DFT results

## tetragonal BrCl3Cs3Cu2I (space group I-4m2)
DFT-PBEsol results
cell volume V (20 atoms): 660.7 Å³

## hexagonal Hf3NiSb2Zr3 (space group P-62m)
DFT (r2SCAN) results
cell volume V (9 atoms): 188.4 Å³

## rhombohedral Sb2Te3 (space group R-3m)
PBE+D3(BJ) results
cell volume V (hexagonal axes, 15 atoms): 471.7 Å³

## Al4NP2Sb (space group Amm2)
BEEF-vdW results
cell volume V: 318.7 Å³
number of formula units Z: 2

## Na4H3I (space group Pm-3m)
DFT-PBEsol results
cell volume V (Z = 1): 178.0 Å³
volume per atom: 22.25 Å³

## hexagonal ScTi3 (space group P63/mmc)
r²SCAN+SOC results
cell volume V: 150.7 Å³
number of atoms in the cell: 8

## tetragonal CaCs2MgSb2 (space group P-4m2)
DFT-PBEsol results
cell volume V (Z = 1): 230.0 Å³

## rhombohedral Ga2Sm2Te (space group R-3m)
hybrid DFT (HSE06) results
cell volume V (hexagonal axes, 15 atoms): 381.1 Å³
volume per atom: 25.41 Å³

## TiMo2S8 (space group P-3m1)
HSE06+D3(BJ) results
cell volume V (Z = 1): 241.4 Å³
volume per atom: 21.95 Å³

## orthorhombic SnTi5 (space group Cmmm)
DFT (r2SCAN) results
cell volume V (12 atoms): 213.5 Å³

## olivine-type Ca2GeS4
DFT (r2SCAN) results
cell volume V: 711.5 Å³
number of formula units Z: 4

## cubic AlLi2Rh (space group F-43m)
MACE-MPA-0 (machine-learned potential) results
cell volume V (16 atoms): 217.2 Å³
volume per atom: 13.58 Å³

## rhombohedral Na3S3Sb (space group R3c)
PET-OMAD-S (machine-learned potential) results
cell volume V (hexagonal axes, 42 atoms): 943.9 Å³

## orthorhombic Co4HfNbSi4 (space group Cmmm)
MACE-MPA-0 (machine-learned potential) results
cell volume V (20 atoms): 260.1 Å³

## tetragonal FeO4Ti (space group I-4m2)
r²SCAN+U results
cell volume V (12 atoms): 134.5 Å³

## rhombohedral ILa2Zn2 (space group R-3m)
DFT (r2SCAN) results
cell volume V (hexagonal axes): 433.9 Å³
number of formula units Z: 3
volume per atom: 28.93 Å³

## trigonal CrHfN2 (space group P-3m1)
DFT (r2SCAN) results
cell volume V (Z = 1): 42.36 Å³
volume per atom: 10.59 Å³

## tetragonal MoPtTi2 (space group P4/mmm)
MACE-MPA-0 (machine-learned potential) results
cell volume V (Z = 1): 63.03 Å³

## NTi2Zn MAX phase
DFT (r2SCAN) results
cell volume V (Z = 2): 104.0 Å³

## orthorhombic CdSe (space group Cmc21)
DFT (LDA) results
cell volume V: 216.7 Å³
number of formula units Z: 4

## RuIn3 (space group P42/mnm)
HSEsol results
cell volume V (16 atoms): 346.7 Å³

## rhombohedral AlAs5GaIn3 (space group R3m)
DFT-PBEsol results
cell volume V (hexagonal axes): 780.5 Å³
number of atoms in the cell: 30

## MgCd2Se3 (space group Cmc21)
r²SCAN+rVV10 results
cell volume V (24 atoms): 661.2 Å³
volume per atom: 27.55 Å³

## rhombohedral MnTe2 (space group R-3m)
rev-vdW-DF2 results
cell volume V (hexagonal axes): 455.3 Å³
number of formula units Z: 6